Simulation summary

At the r2SCAN+rVV10 level, LiMg3InTe4 (P3m1) shows a unit cell volume (9 atoms) of 284.3 Å³.
According to optB88-vdW, Li2BeF4 (R-3) has a cell volume (hexagonal axes) of 1380 Å³, a number of formula units Z of 18 and a volume per atom of 10.95 Å³.
At the PET-OMat-S (machine-learned potential) level, L12 MnPd3 (Pm-3m) shows a unit-cell volume of 60.24 Å³, a number of formula units Z of 1 and a volume per atom of 15.06 Å³.
At the PBE level, ZrNbCN (P4/mmm) shows a unit-cell volume (4 atoms) of 47.19 Å³.
At the r2SCAN level, MnGeN2 (I-42d) shows a unit cell volume of 187.5 Å³ and a number of atoms in the cell of 16.
At the r2SCAN+rVV10 level, Mg2TeSe (P-4m2) shows a unit cell volume of 118.1 Å³ and a number of formula units Z of 1.
At the HSE06 level, LuLi3Ag2 (C2/m) shows a unit-cell volume (Z = 2) of 235.9 Å³.
According to PBEsol, Hf2Ni4ZnGa (P-3m1) has a unit cell volume (Z = 1) of 110.8 Å³.